Simulation summary

r²SCAN predicts that orthorhombic K2CdAu4S4 (Ibam) has a nearest neighbours (Au–S) of 2.31 Å, a nearest neighbours (Cd–S) of 2.63 Å and a nearest neighbours (K–S) of 3.26 Å. r²SCAN+rVV10 predicts that tetragonal Sr2Pd4AuBi3 (P-4m2) has a nearest neighbours (Pd–Bi) of 2.66 Å, a nearest neighbours (Pd–Au) of 2.71 Å and a nearest neighbours (Sr–Au) of 3.54 Å. r²SCAN predicts that orthorhombic Ca5Cu (Pmma) has a nearest neighbours (Ca–Cu) of 3.05 Å and a nearest neighbours (Ca–Ca) of 3.49 Å. r²SCAN gives AgPdCl2F4 (P-1) a nearest neighbours (Pd–F) of 1.93 Å, a nearest neighbours (Ag–F) of 2.23 Å and a nearest neighbours (Pd–Cl) of 2.31 Å.